Computed values

Formula, Space group, Method, Remark, Result
Na2CeP2, "P-3m1, #164", r²SCAN, -, cell volume 119.1 Å³; number of atoms in the cell 5; volume per atom 23.83 Å³
AgSn5, Cmmm, r²SCAN, -, cell volume (Z = 2) 314.9 Å³
Zr3SnN2, P63/mmc, r²SCAN, -, cell volume (12 atoms) 185.2 Å³; volume per atom 15.43 Å³
silica (SiO2), "I4/mcm, #140", r²SCAN, -, volume of the unit cell (48 atoms) 875.5 Å³
Pb5Bi2S8, "P-3m1, #164", r2SCAN+rVV10, -, unit cell volume 392.6 Å³; number of formula units Z 1; volume per atom 26.17 Å³
WMoSeTe3, "P-3m1, #164", rev-vdW-DF2, -, unit cell volume 289.9 Å³; number of formula units Z 2
Pb4MgTeSe4, "I4/m, #87", GGA-PBEsol, -, cell volume V (20 atoms) 558.5 Å³
LaOsSi3, "I4mm, #107", HSE, -, volume of the unit cell 181.4 Å³; number of formula units Z 2
NaTbO2, "R-3m, #166", rMS-RPBEl, -, volume of the unit cell (hexagonal axes) 174.5 Å³; number of formula units Z 3
MnCo4Ni8, "C2/m, #12", r²SCAN, -, volume of the conventional unit cell (Z = 2) 280.7 Å³
MgPo, F-43m, LDA, -, unit cell volume (Z = 4) 287.4 Å³; volume per atom 35.92 Å³
KSmSe2, "R-3m, #166", r2SCAN+rVV10, -, "cell volume V (hexagonal axes, Z = 3) 357.0 Å³"
Sc8IrIn2, "Immm, #71", r²SCAN, -, unit cell volume (22 atoms) 495.0 Å³
YMg3Zn8, "R3m, #160", r²SCAN, -, "cell volume (hexagonal axes, 36 atoms) 607.0 Å³"
In2SiF6, Fm-3m, r2SCAN+rVV10, -, unit cell volume (36 atoms) 579.6 Å³; volume per atom 16.10 Å³
ordered ZnSe0.5S0.5, "I-42d, #122", r²SCAN, -, cell volume (16 atoms) 337.4 Å³
FeCo3, "P4/mmm, #123", r²SCAN, -, cell volume (4 atoms) 44.25 Å³
Cd2Hg2ZnS5, "Imm2, #44", GGA-PBEsol, -, volume of the conventional unit cell (20 atoms) 475.1 Å³
LaYO4, "Cm, #8", GGA-PBEsol, -, unit cell volume 165.7 Å³; number of formula units Z 2
GeSb2O6, "R3, #146", GGA-PBEsol, -, unit-cell volume (hexagonal axes) 364.0 Å³; number of atoms in the cell 27
mercuric bromide (HgBr2), "P4_2/mnm, #136", r2SCAN+rVV10, -, unit cell volume 193.1 Å³; number of atoms in the cell 6; volume per atom 32.19 Å³
PbSnSe2, "R-3m, #166", PET-OMAD-S (machine-learned potential), -, "cell volume (hexagonal axes, 12 atoms) 328.6 Å³; volume per atom 27.38 Å³"
Mg4MnSe2Te3, "Imm2, #44", r2SCAN+rVV10, not the ground state, conventional cell volume 598.3 Å³; number of formula units Z 2; volume per atom 29.91 Å³
Y2C2Te, "C2/m, #12", r²SCAN, -, volume of the conventional unit cell 199.5 Å³; number of formula units Z 2; volume per atom 19.95 Å³